First-principles data

1. MnMgCl4 (space group P2/m), u: 6.2, double counting: following, kelvin: 600: PBEsol+DMFT at 600 K with U = 6.2 eV smaller of the magnetic-ion shares of the valence and conduction band edge states in DMFT, taken as 0 when no gap exists or a wide band sets it 50 %
2. Ga4Cu3LaO12 (space group C2/m), double counting: fixed, kelvin: 600: PBEsol+DMFT at 600 K with a fixed double counting smaller of the magnetic-ion shares of the valence and conduction band edge states in DMFT, taken as 0 when no gap exists or a wide band sets it 0.0 %
3. CrMgO2 (space group C2/m), double counting: following, kelvin: 600: PBEsol+DMFT at 600 K smaller of the magnetic-ion shares of the valence and conduction band edge states in DMFT, taken as 0 when no gap exists or a wide band sets it 76 %, average long-lived magnetic moment of the Cr atoms from DMFT 3.8 μB
4. Co2N (space group Pnnm), double counting: following, kelvin: 600: PBEsol+DMFT at 600 K smaller of the magnetic-ion shares of the valence and conduction band edge states in DMFT, taken as 0 when no gap exists or a wide band sets it 0.0 %